Nb2MoB2 in P4/mbm, (201) surface by DFT-r2SCAN (remark: on (201), with the saddle 0.43 eV below the gas) => activation barrier E<sub>a</sub> for dissociative adsorption of NH<sub>3</sub>(g) calculated with the r2SCAN functional 0.00 eV